costibite CoSbS [Pmn2_1] / PET-OMat-S (machine-learned potential) / unit cell volume (6 atoms) 103.2 Å³